First-principles data

Calculations on TiSn3S6Se2 (Cm) with LDA yield a calculated E_LUMO − E_HOMO of 0.124 eV.
With PET-OMat, we obtain for Th₃GeC (Cmcm) a thermal pressure coefficient at 300 K from a machine-learning potential of 2.07 MPa/K.
With HSE, we obtain for SrBr₂ (Pnnm) a calculated Eg of 5.76 eV.
Calculations on Li₃Sn (R3̄m) with the RPA on formation and cohesion (on PBEsol's orbitals) (remark: from white Sn) yield a formation energy E_f at the RPA level of -0.44 eV/atom.